{"formula": "Y2Sn3", "sg": "Cmcm", "xc": "r²SCAN", "volume of the conventional unit cell (Z = 4) [Å³]": 567.3}
{"formula": "Ba2SrNa", "sg": "F-43m", "xc": "PBEsol", "volume of the conventional unit cell (Z = 4) [Å³]": 823.5}
{"formula": "cesium hexafluoroniobate (CsNbF6)", "sg": "R-3", "xc": "PW91", "volume of the conventional unit cell (hexagonal axes) [Å³]": 462.8, "number of formula units Z": 3}
{"formula": "Dy2MnSi4", "sg": "Cmcm", "xc": "PBE", "volume of the conventional unit cell [Å³]": 529.2, "number of atoms in the cell": 28}
{"formula": "BaIrIn4", "sg": "Pmma", "xc": "HSE06", "volume of the conventional unit cell [Å³]": 305.3, "number of atoms in the cell": 12}
{"formula": "MgZn4Ga", "sg": "F-43m", "xc": "r²SCAN", "volume of the conventional unit cell [Å³]": 386.2, "number of atoms in the cell": 24}
{"formula": "Ba2InO3Br", "sg": "P4/nmm", "xc": "PET-OMat-S+D3(BJ) (machine-learned potential)", "volume of the conventional unit cell (14 atoms) [Å³]": 284.7, "volume per atom [Å³]": 20.33}
{"formula": "ferberite (iron tungstate)", "sg": "P2/c", "xc": "HSE06", "volume of the conventional unit cell (Z = 2) [Å³]": 134.2}
{"formula": "Pb2GeSn", "sg": "P3m1", "xc": "SevenNet-l3i5 (machine-learned potential)", "volume of the conventional unit cell [Å³]": 140.1, "number of atoms in the cell": 4, "volume per atom [Å³]": 35.03}
{"formula": "ScPd2Cu", "sg": "I4/mmm", "xc": "r²SCAN+SOC", "volume of the conventional unit cell (8 atoms) [Å³]": 121.2, "volume per atom [Å³]": 15.16}
{"formula": "Hf3Ru4Ge4", "sg": "Immm", "xc": "PET-OMat-S (machine-learned potential)", "volume of the conventional unit cell [Å³]": 364.4, "number of formula units Z": 2}
{"formula": "NbRuAs", "sg": "Ima2", "xc": "r²SCAN", "volume of the conventional unit cell [Å³]": 552.2, "number of formula units Z": 12}
{"formula": "NiCu8", "sg": "I4/mmm", "xc": "PET-OMat-S (machine-learned potential)", "volume of the conventional unit cell [Å³]": 209.6, "number of formula units Z": 2}
{"formula": "La2PdCu3Sb4", "sg": "P-4m2", "xc": "r²SCAN", "volume of the conventional unit cell (Z = 1) [Å³]": 221.6}
{"formula": "WRu2Ir", "sg": "Cmcm", "xc": "r²SCAN", "volume of the conventional unit cell [Å³]": 226.4, "number of atoms in the cell": 16}
{"formula": "Cs2CuMnCl6", "sg": "C2/m", "xc": "r²SCANh", "volume of the conventional unit cell (20 atoms) [Å³]": 565.0}
{"formula": "ZnCd3S4", "sg": "P1", "xc": "PBEsol", "volume of the conventional unit cell [Å³]": 186.6, "number of formula units Z": 1}
{"formula": "LaAuGe", "sg": "P63mc", "xc": "PBEsol", "volume of the conventional unit cell [Å³]": 137.8, "number of formula units Z": 2}
{"formula": "MgZn3O4", "sg": "Amm2", "xc": "PBE", "volume of the conventional unit cell [Å³]": 205.5, "number of atoms in the cell": 16, "volume per atom [Å³]": 12.85}
{"formula": "TaPd6Al", "sg": "P4/mmm", "xc": "r²SCAN", "volume of the conventional unit cell [Å³]": 119.2, "number of atoms in the cell": 8}
{"formula": "Th2AlH4", "sg": "I4/mcm", "xc": "r²SCAN", "volume of the conventional unit cell (Z = 4) [Å³]": 380.0}
{"formula": "rubidium tellurate (Rb2TeO4)", "sg": "I4/mmm", "xc": "PBEsol", "volume of the conventional unit cell [Å³]": 227.4, "number of atoms in the cell": 14, "volume per atom [Å³]": 16.25}
{"formula": "LaYGaSn", "sg": "Amm2", "xc": "PBEsol", "volume of the conventional unit cell [Å³]": 216.3, "number of atoms in the cell": 8}
{"formula": "In4Al2NAs5", "sg": "Pm", "xc": "r²SCAN", "volume of the conventional unit cell (Z = 1) [Å³]": 288.8}
{"formula": "ScAl2N3", "sg": "P3m1", "xc": "PET-OMAD-S+D3(BJ) (machine-learned potential)", "volume of the conventional unit cell (Z = 1) [Å³]": 68.77}
{"formula": "BaAl2HfO6", "sg": "P-1", "xc": "r²SCAN", "volume of the conventional unit cell (20 atoms) [Å³]": 280.0}
{"formula": "vysotskite (palladium sulfide)", "xc": "BLYP", "volume of the conventional unit cell (Z = 8) [Å³]": 302.2}
{"formula": "ytterbium dihydride (YbH2)", "sg": "Pnma", "xc": "PBE", "volume of the conventional unit cell (12 atoms) [Å³]": 133.8, "volume per atom [Å³]": 11.15}
{"formula": "Cs2PbF4", "sg": "Aea2", "xc": "r²SCAN", "volume of the conventional unit cell [Å³]": 690.5, "number of atoms in the cell": 28}
{"formula": "Mg2Zn2STe3", "sg": "R3m", "xc": "GAM", "volume of the conventional unit cell (hexagonal axes) [Å³]": 735.4, "number of atoms in the cell": 24}
{"formula": "Th2RhCu2", "sg": "Cmcm", "xc": "PBEsol", "volume of the conventional unit cell [Å³]": 409.0, "number of atoms in the cell": 20}
{"formula": "Ta2WMo3", "sg": "P4/mmm", "xc": "PET-OMat-S (machine-learned potential)", "volume of the conventional unit cell [Å³]": 99.25, "number of formula units Z": 1, "volume per atom [Å³]": 16.54}